With DFT (r2SCAN), we obtain for orthorhombic W2B (Fddd) a shear modulus of 177 GPa and a Young's modulus of 453 GPa.

Calculations on TaNbB4 (Pmmm) (1 + 1 superlattice) with DFT (PBEsol) yield a volume of 9.1 Å³/atom.

With r²SCAN+rVV10, we obtain for monoclinic CsSb2F7 (C2/c) a formation energy of -2.70 eV/atom.

Calculations on La3Y2In3 (Immm) with DFT (r2SCAN) yield a resistivity times mean free path along worst axis of 45.3 ×10⁻¹⁶ Ω m².

With DFT (r2SCAN), we obtain for rhombohedral CoHf3S6 (R-3) a quadrupole coupling size (S) of 4.86 MHz and a highest NQR line (S) of 2.49 MHz.

With DFT (r2SCAN), we obtain for the (0 1 0) surface of orthorhombic CsBaCrN3 (Cmce) (ISPIN = 1) a surface energy of 0.26 J/m2.

With r²SCAN+rVV10, we obtain for rhombohedral K4La3ScTe8 (R-3m) a band centre from the valence band top (filled shells, Sc 3d) of -1.55 eV, an electrons per atom (filled shells, Te 5s) of 1.8, a band centre from the valence band top (filled shells, Te 5s) of -9.80 eV, an electrons per atom (filled shells, Te 5p) of 4.8 and a band centre from the valence band top (filled shells, Te 5p) of -1.40 eV.

Calculations on tetragonal Mo2Si (I4/mcm) with DFT (r2SCAN) yield an interband ε2 (0.5 eV) of 75, an interband ε2 (0.75 eV) of 43, an interband ε2 (1 eV) of 32, an interband ε2 (1.25 eV) of 32, an interband ε2 (1.5 eV) of 28 and an interband ε2 (2 eV) of 29.